Simulation summary

Task: estimate the r²SCAN result for trigonal ordered Sn0.25Si0.25Ge0.5 in P3m1.
Answer: calculated gap between the highest occupied and lowest unoccupied levels 0.000 eV